DFT results

OsTeSe in Pca2$_1$, No. 29 by r²SCAN → unit cell volume (12 atoms) 240.4 Å³
SrSmFeO4 in Aem2 by r²SCAN+U → conventional cell volume 369.6 Å³, number of atoms in the cell 28, volume per atom 13.20 Å³
Hf3TiMo2Pt2 in I4mm by r²SCAN → unit cell volume (16 atoms) 279.3 Å³, volume per atom 17.46 Å³
LiSrB3S6 in Cc by r²SCAN+rVV10 → unit cell volume 900.2 Å³, number of atoms in the cell 44